O4 Pb2 Pt1 [Pbam]; r²SCAN; modulus of elasticity in shear 18.0 GPa; Young's modulus of elasticity 48.4 GPa; Poisson's ratio (μ) 0.34; D_calc 9.67 g/cm^3; bulk modulus (K) 35.5 GPa; universal elastic anisotropy index 10
Al1 In2 Sb1 Se6 [C2/c]; r2SCAN+rVV10; computed energy gap 1.44 eV
CaYPd4In2 [P-6m2]; r²SCAN; PDOS(EF) of calcium 3d orbitals per eV per atom of Ca 0.32; PDOS(EF) of yttrium 4d orbitals per eV per atom of Y 0.73; PDOS(EF) of palladium 4d orbitals per eV per atom of Pd 0.19; PDOS(EF) of indium 5s orbitals per eV per atom of In 0.059; PDOS(EF) of indium 5p orbitals per eV per atom of In 0.72
Cs2 K2 O4 Ru1 [C2/m]; r²SCAN; EFG tensor eigenvalue Vzz for O -1.98 ×10²¹ V/m²; asymmetry parameter of the electric field gradient at O 0.30; magnitude of the O quadrupole coupling constant 1.23 MHz; highest O NQR frequency 0.361 MHz